Computed values

Q: What does MS-B86bl give for tetragonal CaNi<sub>4</sub>P<sub>2</sub>Si (P4/mmm)?
A: The density of states within about 0.2 eV of the Fermi level is 0.595 states/eV per atom.

Task: estimate the r2SCAN+rVV10 result for tetragonal AmSe<sub>6</sub>Tl<sub>9</sub> (I4/m).
Answer: computed band gap with spin-orbit coupling 0.00 eV

Q: What does r2SCAN+U give for tetragonal BaCo<sub>2</sub>NdO<sub>5</sub> (P4/mmm)?
A: The quadrupole coupling size (Co) is 49.9 MHz and the highest NQR line (Co) is 10.7 MHz.

Task: estimate the r2SCAN meta-GGA result for rhombohedral Ba<sub>2</sub>La<sub>2</sub>MgO<sub>12</sub>Ti<sub>3</sub> (R-3m).
Answer: density 6.09 g/cm³, energy above competing phases 23 meV/atom and cohesive energy 6.55 eV/atom

Q: What does PET-OMAD-S (machine-learned potential) give for ZrRh2Pd (P4/mmm)?
A: The lowest optical phonon at the zone centre (negative if imaginary) is 153.8 cm⁻¹.

Q: What does HSE06 hybrid DFT give for quadruple perovskite BiMn<sub>7</sub>O<sub>12</sub> (C2/m)?
A: The sizes of the largest moments within atomic spheres (Mn) is 3.45 μB.

Task: estimate the r2SCAN meta-GGA result for orthorhombic AuHf<sub>3</sub>N (Cmcm).
Answer: electrons per atom (filled shells, Hf 5d) 2.9, band centre from the Fermi level (filled shells, Hf 5d) -2.63 eV, electrons per atom (filled shells, Au 5d) 9.4, band centre from the Fermi level (filled shells, Au 5d) -5.68 eV, electrons per atom (filled shells, N 2p) 4.1 and band centre from the Fermi level (filled shells, N 2p) -5.40 eV

Task: estimate the r2SCAN meta-GGA result for YMg11 (I41/amd).
Answer: computed band gap 0.0 eV

Q: What does r2SCAN+DMFT at 600 K with a fixed double counting give for Cr3Rh5 (Amm2) (double counting: fixed, bands: r2scan, kelvin: 600)?
A: The magnetic ions' share of the states at the poorer edge of the gap by DMFT, taken as 0 if there is no gap or a wide band sets it is 0.00 %.

Q: What does r2SCAN meta-GGA give for tetragonal Au<sub>4</sub>Si<sub>3</sub>Sr<sub>2</sub>Zn (P-4m2)?
A: The interband ε2 (3 eV) is 7.9 and the interband ε2 (5 eV) is 6.2.

Task: estimate the r2SCAN meta-GGA result for In3Ta3O6(BO3)2 (P-62m).
Answer: bulk over shear modulus 2.56, longitudinal sound speed 6.22 km/s, transverse sound speed 3.15 km/s, mean sound speed 3.53 km/s, Debye temperature 443 K and minimum lattice thermal conductivity 1.2 W/(m K)

Q: What does r2SCAN meta-GGA give for amorphous Ge28Sn6Se66 (remark: a learned potential made the glass)?
A: The static dielectric constant is 9.819.

Task: estimate the r2SCAN meta-GGA result for tetragonal Al<sub>5</sub>LaPd (P4/mmm).
Answer: computed band gap 0.0 eV

Task: estimate the HSE06 + spin-orbit coupling result for holes in cubic zinc indium sulfide (Fd-3m).
Answer: Seebeck coefficient at 300 K (doping 1e+18 per cm³) 742 μV/K, Seebeck coefficient at 300 K (doping 1e+19 per cm³) 543 μV/K, Seebeck coefficient at 300 K (doping 1e+20 per cm³) 345 μV/K and Seebeck coefficient at 300 K (doping 1e+21 per cm³) 150 μV/K

Q: What does HSE06 hybrid DFT give for ferroelectric lithium niobate (temperature: 300)?
A: The lattice thermal conductivity along c at 300 K by the Boltzmann equation in HSE06 is 4.93 W/(m K).
Experimentally, it has a thermal conductivity of 4.4 W/(m K) (single crystal, along c, 300 K).

Q: What does r2SCAN+rVV10 give for tetragonal CaSbZr (I4/mmm)?
A: The density is 5.27 g/cm³, the energy above competing phases is 72 meV/atom, the cohesive energy is 4.54 eV/atom and the states at Fermi level is 0.78 per eV per atom.